First-principles data

r2SCAN+rVV10 with HSE06 band edges run on I4/mmm Rb2HgO2(001) on Pm-3m SrTiO3(100) finished: Ev(Rb2HgO2) - Ev(SrTiO3) = -0.922 eV, Ec(Rb2HgO2) - Ec(SrTiO3) = -0.864 eV
r2SCAN+rVV10 with HSE06 band edges run on lanthanum oxychloride (001)/neodymium oxychloride (001) (remark: 4f levels left out) finished: Ev(LaOCl) - Ev(NdOCl) = -0.215 eV, Ec(LaOCl) - Ec(NdOCl) = -0.552 eV
r2SCAN+rVV10 with HSE06 band edges run on silicon carbide (110) [F-43m]/indium arsenide (110), fit 2 finished: Ev(SiC) - Ev(InAs) = -1.07 eV, Ec(SiC) - Ec(InAs) = 0.859 eV
r2SCAN+rVV10 with HSE06 band edges run on R3m InSe(0001) on P63/mmc MoS2(0001) finished: Ev(InSe) - Ev(MoS2) = 0.02 eV, Ec(InSe) - Ec(MoS2) = -0.30 eV
r2SCAN+rVV10 with HSE06 band edges run on ScAl3N4(010) [wurtzite (11-20)]/copper scandium oxide (10-10) finished: Ev(ScAl3N4) - Ev(CuScO2) = -0.440 eV, Ec(ScAl3N4) - Ec(CuScO2) = 0.948 eV
r2SCAN+rVV10 with HSE06 band edges run on beryllium telluride (100)/tetragonal zirconia(001) finished: Ev(BeTe) - Ev(ZrO2) = 4.46 eV, Ec(BeTe) - Ec(ZrO2) = 1.15 eV
r2SCAN+rVV10 with HSE06 band edges run on silver aluminate (10-10)/copper gallium diselenide (101) finished: Ev(AgAlO2) - Ev(CuGaSe2) = -1.72 eV, Ec(AgAlO2) - Ec(CuGaSe2) = -0.203 eV
r2SCAN+rVV10 with HSE06 band edges run on Cm B4C(010) on P-4m2 InGaSb2(100) [zincblende (110)] finished: Ev(B4C) - Ev(InGaSb2) = -1.80 eV, Ec(B4C) - Ec(InGaSb2) = 1.87 eV
r2SCAN+rVV10 run on F-43m BeTe(110) on Fd-3m Si(110), fit 3 (remark: this method missed its lab check) finished: Ev(BeTe) - Ev(Si) = -0.27 eV, Ec(BeTe) - Ec(Si) = 1.01 eV
r2SCAN+rVV10 with HSE06 band edges run on hexagonal boron nitride (0001)/hexagonal silicon nitride (10-10) finished: Ev(BN) - Ev(Si3N4) = -0.60 eV, Ec(BN) - Ec(Si3N4) = -0.88 eV
r2SCAN+rVV10 with HSE06 band edges run on SrCaSn(100)/calcium dialuminate (100) finished: Ev(SrCaSn) - Ev(CaAl4O7) = 4.30 eV, Ec(SrCaSn) - Ec(CaAl4O7) = -0.96 eV
r2SCAN+rVV10 with HSE06 band edges run on I4/mmm BaO2(110) on I-42m NiSi3P4(100), fit 2 finished: Ev(BaO2) - Ev(NiSi3P4) = -0.618 eV, Ec(BaO2) - Ec(NiSi3P4) = 2.33 eV
r2SCAN+rVV10 with HSE06 band edges run on scandium borate (10-11)/CsCuO(100) finished: Ev(ScBO3) - Ev(CsCuO) = -4.08 eV, Ec(ScBO3) - Ec(CsCuO) = 0.05 eV
r2SCAN+rVV10 with dielectric-dependent hybrid r2SCAN band edges run on indium nitride (11-20)/tetragonal barium titanate (110) (remark: this method missed its lab check) finished: Ev(InN) - Ev(BaTiO3) = 1.75 eV, Ec(InN) - Ec(BaTiO3) = -1.12 eV
r2SCAN+rVV10 with HSE06 band edges run on rubidium selenide (110)/copper indium diselenide (110) finished: Ev(Rb2Se) - Ev(CuInSe2) = -0.839 eV, Ec(Rb2Se) - Ec(CuInSe2) = 1.05 eV
r2SCAN+rVV10 with HSE06 band edges run on P42/mnm GeO2(100) on Fddd Ag2SO4(111) finished: Ev(GeO2) - Ev(Ag2SO4) = -2.76 eV, Ec(GeO2) - Ec(Ag2SO4) = -2.17 eV
r2SCAN+rVV10 with HSE06 band edges run on aluminum arsenide (110)/Sb2Te2Se(0001) finished: Ev(AlAs) - Ev(Sb2Te2Se) = -0.652 eV, Ec(AlAs) - Ec(Sb2Te2Se) = 1.12 eV
r2SCAN+rVV10 with HSE06 band edges run on BaMg2As2(0001)/HfGeTe4(010) finished: Ev(BaMg2As2) - Ev(HfGeTe4) = 0.26 eV, Ec(BaMg2As2) - Ec(HfGeTe4) = 1.18 eV
r2SCAN+rVV10 with HSE06 band edges run on Ba2BiSbO6(10-14)/aluminum antimonide (110) finished: Ev(Ba2BiSbO6) - Ev(AlSb) = -1.14 eV
r2SCAN+rVV10 with HSE06 band edges run on ruthenium ditelluride (110)/hafnium trisulfide (001) finished: Ev(RuTe2) - Ev(HfS3) = 0.98 eV, Ec(RuTe2) - Ec(HfS3) = -0.25 eV
r2SCAN+rVV10 with HSE06 band edges run on P-4m2 HgCdTe2(112) [zincblende (110)] on Amm2 La4O4Se3(110) finished: Ev(HgCdTe2) - Ev(La4O4Se3) = 0.52 eV, Ec(HgCdTe2) - Ec(La4O4Se3) = -1.27 eV
r2SCAN+rVV10 with HSE06 band edges run on silver aluminum telluride (101)/antimony telluride (0001) finished: Ev(AgAlTe2) - Ev(Sb2Te3) = -0.388 eV, Ec(AgAlTe2) - Ec(Sb2Te3) = 1.36 eV
r2SCAN+rVV10 with HSE06 band edges run on cubic cesium lead bromide (100)/indium nitride (11-20) finished: Ev(CsPbBr3) - Ev(InN) = 0.866 eV
r2SCAN+rVV10 with HSE06 band edges run on ZnPtF6(01-12)/cadmium diarsenide (100) finished: Ev(ZnPtF6) - Ev(CdAs2) = -3.63 eV, Ec(ZnPtF6) - Ec(CdAs2) = -0.27 eV